{"formula": "NbO", "sg": "I-4m2", "xc": "PBEsol", "volume of the unit cell (Z = 2) [Å³]": 49.70}
{"formula": "cadmium tin phosphide", "sg": "#160", "xc": "PBEsol", "volume of the unit cell (hexagonal axes, 12 atoms) [Å³]": 303.8}
{"formula": "Sr2ScPd4Ge3", "sg": "#115", "xc": "r²SCAN", "volume of the unit cell [Å³]": 203.0, "number of atoms in the cell": 10}
{"formula": "TiMo2", "sg": "#69", "xc": "PBEsol", "volume of the unit cell [Å³]": 184.8, "number of formula units Z": 4}
{"formula": "Ni2Al3", "sg": "#139", "xc": "PBEsol", "volume of the unit cell (10 atoms) [Å³]": 124.8, "volume per atom [Å³]": 12.48}
{"formula": "alpha-NaFeO2-type SrHfN2", "xc": "r²SCAN", "volume of the unit cell (hexagonal axes) [Å³]": 170.7, "number of formula units Z": 3}
{"formula": "Y4BSeS2", "sg": "#65", "xc": "r²SCAN", "volume of the unit cell [Å³]": 345.9, "number of atoms in the cell": 16, "volume per atom [Å³]": 21.62}
{"formula": "PdNi3S4", "sg": "#215", "xc": "r²SCAN", "volume of the unit cell [Å³]": 130.5, "number of atoms in the cell": 8, "volume per atom [Å³]": 16.31}
{"formula": "CuAsTe2", "sg": "#115", "xc": "PBEsol", "volume of the unit cell (4 atoms) [Å³]": 111.3}
{"formula": "CsCaInS3", "sg": "#63", "xc": "r²SCAN+rVV10", "volume of the unit cell (24 atoms) [Å³]": 707.8, "volume per atom [Å³]": 29.49}
{"formula": "Nb5Ag", "sg": "P4/mmm", "xc": "HSE06", "volume of the unit cell (6 atoms) [Å³]": 107.3}
{"formula": "B2 GaNi", "sg": "Pm-3m", "xc": "RPBE", "volume of the unit cell [Å³]": 25.54, "number of atoms in the cell": 2}
{"formula": "BeMgCd2Te2Se2", "sg": "#35", "xc": "r²SCAN-L", "volume of the unit cell [Å³]": 448.0, "number of formula units Z": 2, "volume per atom [Å³]": 28.00}
{"formula": "AuPbAs", "sg": "#156", "xc": "PET-OMAD-S (machine-learned potential)", "volume of the unit cell [Å³]": 71.71, "number of formula units Z": 1}
{"formula": "Nd5Sb3", "sg": "P63/mcm", "xc": "r²SCAN+rVV10", "volume of the unit cell (16 atoms) [Å³]": 485.1}
{"formula": "Pt3Hg2", "sg": "#164", "xc": "SevenNet-l3i5 (machine-learned potential)", "volume of the unit cell (Z = 1) [Å³]": 89.25}